{"compound": "ZnSiSbP", "space_group": "I212121", "method": "DFT-r2SCAN", "conventional cell volume (16 atoms) [Å³]": 366.2}
{"compound": "Mg2Pb", "space_group": "Fm-3m", "method": "revPBE+D3(BJ)", "unit-cell volume [Å³]": 307.7, "number of formula units Z": 4, "volume per atom [Å³]": 25.64}
{"compound": "LiN3", "space_group": "C2/m", "method": "PBEsol, at 300 K with vibrations, on the crystal relaxed again in that", "volume of the conventional unit cell [Å³]": 90.16, "number of formula units Z": 2, "volume per atom [Å³]": 11.27}
{"compound": "ZnMn2TiO6", "space_group": "R3", "method": "PET-OMat-S (machine-learned potential)", "unit-cell volume (hexagonal axes) [Å³]": 323.4, "number of formula units Z": 3, "volume per atom [Å³]": 10.78}
{"compound": "YCu2BS4", "space_group": "I-42m", "method": "DFT-HSE06", "unit-cell volume [Å³]": 263.4, "number of atoms in the cell": 16}
{"compound": "CsHTe", "space_group": "P4/nmm", "method": "r2SCAN+rVV10", "cell volume V [Å³]": 201.5, "number of formula units Z": 2}
{"compound": "Fe7Ni", "space_group": "Im-3m", "method": "HSEsol", "conventional cell volume (Z = 2) [Å³]": 186.0}
{"compound": "HfNbCr2Mo4", "space_group": "P4/mmm", "method": "SevenNet-0 (machine-learned potential)", "volume of the conventional unit cell [Å³]": 127.0, "number of formula units Z": 1}
{"compound": "KInS2", "space_group": "I-4m2", "method": "rev-vdW-DF2", "conventional cell volume (8 atoms) [Å³]": 207.1, "volume per atom [Å³]": 25.89}
{"compound": "AlW3", "space_group": "R-3m", "method": "DFT-PBEsol", "unit cell volume (hexagonal axes) [Å³]": 558.4, "number of atoms in the cell": 36}
{"compound": "Cd3Hg2Se5", "space_group": "I-4m2", "method": "PET-OMat-S (machine-learned potential)", "cell volume [Å³]": 605.5, "number of formula units Z": 2, "volume per atom [Å³]": 30.27}
{"compound": "TaMo3C4", "space_group": "P63/mmc", "method": "DFT-r2SCAN", "volume of the unit cell (Z = 2) [Å³]": 168.6, "volume per atom [Å³]": 10.54}